Q: What does HSE06 hybrid DFT give for CaCdF4 (P4/mmm)?
A: The computed least direct gap is 6.60 eV.

Task: estimate the HSE06 hybrid DFT result for AgTlPo (Pnma).
Answer: computed least direct gap 0.66 eV

Q: What does HSE06 hybrid DFT give for BeGeO3 (Cc)?
A: The computed least direct gap is 5.71 eV.

Task: estimate the HSE06 hybrid DFT result for KC2N2I (C2/m).
Answer: computed least direct gap 6.01 eV

Q: What does HSE06 hybrid DFT give for Tl2CdTe4 (I-42d)?
A: The computed least direct gap is 0.34 eV.

Task: estimate the HSE06 hybrid DFT result for CuZn(OH)2F2 (Fdd2).
Answer: computed least direct gap 3.94 eV

Q: What does HSE06 hybrid DFT give for TlCuHfSe3 (Cmcm)?
A: The computed least direct gap is 1.29 eV.

Task: estimate the HSE06 hybrid DFT result for AlSnTe (R-3m).
Answer: computed least direct gap 0.39 eV